PBEsol run on trigonal Ca3Y2MoO9 [P-3m1] finished: cell volume V (15 atoms) = 216.5 Å³
r2SCAN+rVV10 run on cubic IrCoAl2 [Fm-3m] finished: volume of the unit cell (16 atoms) = 198.3 Å³
r²SCAN run on Ba5Ca [C2/m] finished: volume of the unit cell = 760.0 Å³, number of formula units Z = 2
PET-OMat-S (machine-learned potential) run on trigonal GaAl3SbAs3 [P3m1] finished: cell volume = 201.8 Å³, number of atoms in the cell = 8
r2SCAN+D3(BJ) run on Te [C2/m] (remark: doubtful: it relaxed to a cell whose proportions differ from the given one's by over 8%) finished: unit cell volume = 191.4 Å³, number of atoms in the cell = 6
r²SCAN run on orthorhombic K5ThF9 [Cmc2_1] finished: unit-cell volume (60 atoms) = 1058 Å³
PET-OMat-S (machine-learned potential) run on stannite copper cadmium tin selenide finished: conventional cell volume (Z = 2) = 405.3 Å³, volume per atom = 25.33 Å³
PET-OMat-S (machine-learned potential) run on orthorhombic HfTe [Pnma] finished: unit cell volume (8 atoms) = 192.3 Å³, volume per atom = 24.03 Å³
PBE run on hexagonal HfMo2N3 [P-6m2] finished: cell volume = 128.5 Å³, number of formula units Z = 2, volume per atom = 10.71 Å³
optB88-vdW run on tetragonal Ir2CoAl3 [P4/mmm] finished: unit cell volume = 79.11 Å³, number of formula units Z = 1
r²SCAN run on stannite Cu2CdSiTe4 [I-42m] finished: unit cell volume = 448.0 Å³, number of atoms in the cell = 16
r²SCAN run on cubic Co3Ir [Pm-3m] finished: volume of the conventional unit cell (Z = 1) = 48.20 Å³
PET-MAD-S 1.6 (machine-learned potential) run on Mg2MoC2F [P-6m2] finished: volume of the conventional unit cell = 72.03 Å³, number of formula units Z = 1, volume per atom = 12.01 Å³
r2SCAN+rVV10 run on LuScTe2 [P-3m1] finished: unit cell volume = 105.2 Å³, number of formula units Z = 1, volume per atom = 26.31 Å³
rev-vdW-DF2 run on monoclinic C3ClN [P2_1/m] finished: conventional cell volume = 173.0 Å³, number of formula units Z = 2
PBEsol run on orthorhombic Sr3P4 [Fdd2] finished: unit-cell volume (Z = 8) = 1408 Å³, volume per atom = 25.14 Å³